Na4P4O8N4H4·2H2O (C2/c), (100) surface, ending in half a plane of Na2H2 over O, from the bulk band edges | r²SCAN | surface electron affinity χ: -0.55 eV
(010)-oriented orthorhombic PbO2 surface (Pnnm), 12.5 Å thin film | HSEsol+SOC | surface electron affinity χ: 7.72 eV
(010)-oriented orthorhombic ordered Mg0.5Zn0.5S surface (Pnma), 7.3 Å thin film | LDA (remark: doubtful: the cells may differ in a second way, such as a distortion that only some of them made, so their differences needn't come from the stated change) | surface electron affinity χ: 3.78 eV
(10-11)-oriented hexagonal ordered Ba0.5Ca0.5As surface (P-6m2), terminated by a half-occupied layer of As over Ba, from the bulk band edges | r²SCAN+rVV10 | surface electron affinity χ: 3.44 eV
(11-20)-oriented rhombohedral ordered Mg0.5Cd0.5S surface (R3m), 6.1 Å thin film | HSE | surface electron affinity χ: 3.29 eV
(11-20)-oriented trigonal ordered Mg0.8Cd0.2Te surface (P3m1), terminated by Mg4CdTe5 over Mg4CdTe5, from the bulk band edges | r²SCAN+rVV10 | surface electron affinity χ: 3.63 eV
(001)-oriented orthorhombic CaInAlS4 surface (Cmcm), terminated by a half-occupied layer of Ca over S, from the bulk band edges | HSE | surface electron affinity χ: 2.81 eV
(10-11)-oriented rhombohedral TlBiTe2 surface (R-3m), terminated by a half-occupied layer of Tl over Te, from the bulk band edges | r²SCAN+rVV10 | surface electron affinity χ: 4.06 eV
(11-20)-oriented trigonal LiLuSTe surface (P3m1), 8.2 Å thin film | GGA-PBEsol | surface electron affinity χ: 3.13 eV
(110)-oriented monoclinic Be2Ge2As3P surface (C2), terminated by a half-occupied layer of As over Be, from the bulk band edges | HSE | surface electron affinity χ: 3.68 eV
(011)-oriented orthorhombic BaAl2Se4 surface (Cccm), terminated by 2 Se over BaAl2, from the bulk band edges | HSE | surface electron affinity χ: 2.66 eV
(100)-oriented tetragonal Ba3ZnON2 surface (P4/mmm), terminated by a half-occupied layer of Ba2O over BaZnN2, from the bulk band edges | r²SCAN (remark: The ionisation energy lies outside the usual range, so it may be wrong) | surface electron affinity χ: 0.79 eV
(100)-oriented monoclinic Pr(SO4)Cl surface (P2_1/c), terminated by a half-occupied layer of O over SO, from the bulk band edges | HSE (remark: 4f levels left out) | surface electron affinity χ: 3.20 eV
(10-10)-oriented hexagonal NaNd3GeS7 surface (P6_3), terminated by a half-occupied layer of Na over S, from the bulk band edges | HSE (remark: 4f levels left out) | surface electron affinity χ: 1.71 eV
CrN2 (P63/mmc), (0001) surface, ending in N over Cr, from the bulk band edges | r²SCAN | surface electron affinity χ: 6.24 eV
(101)-oriented tetragonal Cs2VCl4Br2 surface (I4/mmm), 11.9 Å thin film | HSE | surface electron affinity χ: 4.86 eV
(010)-oriented orthorhombic CuGa2O(SeO3)3 surface (Pmna), terminated by a half-occupied layer of O over Se, Ga, 2 O, a half-occupied layer of O and O, from the bulk band edges | r²SCAN | surface electron affinity χ: 5.07 eV
nowackiite (Cu6Zn3As4S12), (10-11) facet, terminated by Zn (out of ZnS) over S (out of AsS) and Cu, from the bulk band edges | r²SCAN | surface electron affinity χ: 4.07 eV
(001)-oriented monoclinic ordered Ge0.3125Si0.6875 surface (Cm), terminated by Ge over Ge and Ge, from the bulk band edges | r²SCAN | surface electron affinity χ: 3.88 eV
(11-20)-oriented rhombohedral ordered Sn0.125Ge0.875Te surface (R3m), terminated by Ge4Te4 over SnGe3Te4, from the bulk band edges | r²SCAN+rVV10 | surface electron affinity χ: 4.17 eV
(110)-oriented tetragonal SrMnSbF surface (P4/nmm), terminated by a half-occupied layer of MnF over SrSb, from the bulk band edges | r²SCAN | surface electron affinity χ: 2.95 eV
(100)-oriented CuAu-ordered Ga0.5Al0.5As surface, terminated by AlAs over GaAs, from the bulk band edges | HSE | surface electron affinity χ: 3.65 eV
brownmillerite Sr2In2O5 (Ima2), (110) surface, ending in half a plane of In over O, from the bulk band edges | r²SCAN | surface electron affinity χ: 2.42 eV
(101)-oriented tetragonal BaAg2SiSe4 surface (I-42m), terminated by a half-occupied layer of Ba over Se, from the bulk band edges | HSE | surface electron affinity χ: 2.31 eV
(10-11)-oriented rhombohedral TiVO3 surface (R3c), terminated by a half-occupied layer of O over O and Ti, from the bulk band edges | r²SCAN+U | surface electron affinity χ: 4.11 eV
(11-1)-oriented monoclinic Cu2GaAlSe2S2 surface (C2), terminated by S over Ga, from the bulk band edges | r²SCAN | surface electron affinity χ: 4.09 eV
(20-5)-oriented monoclinic Li8Bi2PdO10 surface (C2/m), terminated by Li8Bi2PdO10 over Li8Bi2PdO10, from the bulk band edges | HSE | surface electron affinity χ: 3.71 eV
CdHg3ZnTe5 (R3m), (11-20) surface, 9.1 Å film | r²SCAN | surface electron affinity χ: 4.01 eV
(011)-oriented kotoite-type Co3(BO3)2 surface, terminated by O over CoO, from the bulk band edges | HSE | surface electron affinity χ: 2.34 eV
(001)-oriented alpha-BaSn(PO4)2 surface, terminated by a half-occupied layer of Ba over O, from the bulk band edges | HSE | surface electron affinity χ: -0.71 eV
(112)-oriented tetragonal Cu4TiTe4 surface (I-42m), terminated by Cu over 2 Cu, Cu and 4 Te, from the bulk band edges | HSE | surface electron affinity χ: 3.99 eV
CrOCl, two-dimensional crystal, uniaxial ΔL/L0 = -1% along the in-plane direction orthogonal to a shortest lattice vector | GGA-PBEsol | electron affinity χ: 4.86 eV